{"compound": "CuAgIn", "space_group": "Cc", "method": "DFT (r2SCAN)", "unit cell volume (12 atoms) [Å³]": 206.4}